When TbCoGa intermetallic (space group Pnma) is calculated with r2SCAN meta-GGA, the electric field gradient (EFG) V_zz at cobalt nuclei is 3.99 ×10²¹ V/m², the η_Q(Co) is 0.08, the magnitude of the Co quadrupole coupling constant is 40.5 MHz, the highest nuclear quadrupole resonance frequency of cobalt is 8.67 MHz, the electric field gradient (EFG) V_zz at gallium nuclei is -6.65 ×10²¹ V/m² and the η_Q(Ga) is 0.58. When LaMg14Al intermetallic (space group P-6m2) is calculated with r2SCAN meta-GGA, the ⟨V_Bader⟩(La) is 52.3 Å³, the ⟨V_Bader⟩(Mg) is 19.5 Å³ and the ⟨V_Bader⟩(Al) is 50.9 Å³. When SrCuIn2Ge (space group I4mm) (on the lattice of SrAuIn2Ge) is calculated with HSE06 hybrid DFT, the electronic density of states near the Fermi level (within about 0.2 eV) is 0.188 states/eV per atom. When a neutral yttrium-site vacancy (V_Y) in perovskite YRuO3 (Y-rich) is calculated with r2SCAN meta-GGA, the unrelaxed E_form is 9.48 eV and the change in net magnetic moment is 1 Bohr magnetons. We ran DFT-LDA on RbHS (space group Cmcm) (+1% biaxial strain in the (001) plane) and found that its volume is 23.2 Å^3/atom. We ran rVV10 on Sc2Se2Te (space group R3m) and found that its K_0 is 36 GPa. When PtSiSb (space group Pbca) is calculated with r2SCAN meta-GGA, the κ_L along the highest-κ direction at 300 K (r2SCAN, BTE) is 19.88 W/mK. When AlGa3N4(010) [wurtzite (11-20)] grown on CdCN2(01-12) is calculated with r2SCAN+rVV10, the ideal work of separation is 1.02 J/m2, the shortest interfacial contact distance is 1.92 Å and the interface dipole potential is 1.45 eV. We ran r2SCAN with HSE06 band edges on a strontium-site vacancy (V_Sr) in CaFe2O4-type SrY2O4 (remark: further charges may be stable) and found that its no. of unpaired electrons for defect charge +2 is 0.00, its no. of unpaired electrons for defect charge 0 is 0.00, its no. of unpaired electrons for defect charge -1 is 1 and its no. of unpaired electrons for defect charge -2 is 0.00. We ran HSE12s+SOC on Sr2ZrPt3Sb4 (strontium zirconium platinum antimonide) (space group P-4m2) (under biaxial strain of -1.2% in the (001) plane) and found that its calculated electronic band gap is 0.00 eV. We ran HSE12s on HgIn4As4S (space group R3m) and found that its calculated electronic band gap is 0.40 eV. When Br on O's site in amorphous ZrO2 is calculated with HSE06 hybrid DFT (remark: this method missed its lab check; a learned potential made the glass), the σ[ε_vert(0→+1) − E_VBM] over sites is 0.38 eV. We ran HSE12s on Si2S3O (space group C2) (under biaxial strain of +2% in the (010) plane) and found that its lowest optical phonon frequency at Γ (imaginary shown as negative) is 98.81 cm^-1. We ran r2SCAN meta-GGA on CaAgF6 (space group C2/m) and found that its Ag 4d electron count per atom (filled states) is 8.6, its occupied Ag 4d band center relative to the valence band maximum is -4.76 eV, its F 2p electron count per atom (filled states) is 5.6 and its occupied F 2p band center relative to the valence band maximum is -2.45 eV. When TiGeO4 (space group I-4) is calculated with HSE06 hybrid DFT (remark: doubtful: two programs disagree under PBEsol), the average nearest-neighbor distance is 1.742 Å and the unit-cell edge length a is 5.635 Å. When NbRuSi (space group Pnma) is calculated with r2SCAN meta-GGA, the electric field gradient (EFG) V_zz at niobium nuclei is 3.98 ×10²¹ V/m², the η_Q(Nb) is 0.77, the magnitude of the Nb quadrupole coupling constant is 30.8 MHz, the highest nuclear quadrupole resonance frequency of niobium is 4.88 MHz, the electric field gradient (EFG) V_zz at ruthenium nuclei is 1.49 ×10²¹ V/m² and the η_Q(Ru) is 0.03.